Formula, Symmetry, Case, Functional, Result
Ni₈Al₃B, P422, -, DFT (PBEsol), elastic stiffness constant C33 210.0 GPa; elastic stiffness constant C44 32.54 GPa; Poisson's ratio from the Hill-averaged bulk and shear moduli 0.389; vL (polycrystal) 5.606 km/s; vt (polycrystal) 2.388 km/s; Debye temperature ΘD from the average sound velocity 360.6 K
Cs₂CeMg₃Cl₁₂, R3̄m, -, r²SCAN+rVV10, energy above the convex hull 101 meV per atom; cohesive energy of the solid 3.74 eV atom⁻¹; D_calc 2.64 g cm⁻³
TiCrIn₅, Cmmm, -, r2SCAN meta-GGA, formation energy from the elements -0.10 eV atom⁻¹
C14 Laves phase BaMg₂, -, "Mg 2p core electrons, reference: magnesium, in space group 194", r2SCAN meta-GGA, binding energy relative to the Fermi level 49.20 eV; core-level shift -0.30 eV; initial-state contribution to the core-level shift -0.20 eV; final-state contribution to the CLS -0.10 eV
corundum (aluminium oxide), -, hydrogen in an interstitial position neighboring an oxygen self-interstitial (Hᵢ–Oᵢ), HSE06 hybrid DFT, "binding energy (Fermi level in the middle of the gap, positive = bound) 1.42 eV; binding energy (neutral defects, positive = bound) 2.75 eV"
Fe (110) in contact with calcite-structured CaCO₃ (101̄4), -, -, r²SCAN+rVV10 with HSE06 band edges, n-type Schottky barrier 3.45 eV
IrF4, Fdd2, -, r2SCAN meta-GGA, dν/dP of the highest-wavenumber mode -0.7 cm-1/GPa; Gruneisen parameter of the highest phonon mode -0.04; smallest Gruneisen parameter of phonon modes at 50 cm-1 and above -0.05; bulk modulus of elasticity 34 GPa
CsAgHfCl₆, P3̄1c, -, r²SCAN+rVV10, volume per atom 33.6 Å3/atom